First-principles data

When Ge substituting for Sn in Sr2SnO4 [P42/ncm] (1 in 4) is calculated with DFT (r2SCAN) (remark: doubtful: this method may have relaxed the cell to another structure than the given one), the substitution energy is -0.1 eV.
We ran BEEF-vdW on Sr substituting for Ca in Ca6Sn2NS [Fm-3m] (1 in 18) (remark: doubtful: it includes the strain energy of another functional's geometry) and found that its substitution energy is 0.2 eV.
When Mn_{Cr} (site 2 of 2) in Cr4LaSe8 [R-3m, No. 166] (1/8 substitution) is calculated with DFT (PBEsol), the substitution energy is 0.0 eV.
When Zr substituting for Al (4-fold site) in Ca2Al2O5 [Ima2] (1 in 8) is calculated with PET-OMat-S (machine-learned potential), the substitution energy is 1.4 eV.
When Au_{Ir} in CoIrW6 [Pm-3, No. 200] (1/4 substitution) is calculated with DFT (PBEsol), the substitution energy is 1.5 eV.
When Ag_{Sn} in L12 Ni3Sn [Pm-3m, No. 221] (1/8 substitution) is calculated with hybrid DFT (HSE06), the substitution energy is 2.8 eV.
When W_{Ti} (site 1 of 5) in N4Ta3Ti5 [P4mm, No. 99] (1/20 substitution) is calculated with r2SCAN+SOC (remark: doubtful: it includes the strain energy of another functional's geometry), the substitution energy is 0.3 eV.
When Li_{Pd} in Ag2BaGa4Pd [R-3m, No. 166] (1/4 substitution) is calculated with hybrid DFT (HSE06), the substitution energy is 0.8 eV.
We ran hybrid DFT (HSE06) on Se_{Te} in Cu3NiTe4 [P-43m, No. 215] (1/16 substitution) (remark: doubtful: the cells may differ in a second way, such as a distortion that only some of them made, so their differences needn't come from the stated change) and found that its substitution energy is -0.6 eV.
When Cd_{Ga} in GaNO2Zn2 [Cmc21, No. 36] (1/6 substitution) is calculated with hybrid DFT (HSE06) (remark: doubtful: it includes the strain energy of another functional's geometry), the substitution energy is 4.3 eV.
When Sn substituting for Si (next to 1 Mo, 5 Si, 2 V and 2 W) in V2WMoSi8 [P2/m] (1 in 16) is calculated with DFT (PBEsol), the substitution energy is 2.0 eV.
When Bi_{Sr} in LiPSr [P-6m2, No. 187] (1/8 substitution) is calculated with DFT (PBEsol), the substitution energy is 2.3 eV.
When Se_{N} (site 2 of 3) in C2N4SrZn [P21/m, No. 11] (1/16 substitution) is calculated with DFT-LDA (remark: doubtful: it includes the strain energy of another functional's geometry), the substitution energy is 3.1 eV.
When Ag_{Ru} in RuSn4Zn [I4/mcm, No. 140] (1/4 substitution) is calculated with SevenNet-0 (machine-learned potential), the substitution energy is 1.0 eV.
When Ca substituting for Sr in SrAl4O7 [C2/c] (1 in 4) is calculated with DFT (PBEsol), the substitution energy is 0.1 eV.
When W_{Zr} in NiSi4Ti2Zr [Pm, No. 6] (1/4 substitution) is calculated with DFT (r2SCAN), the substitution energy is 1.7 eV.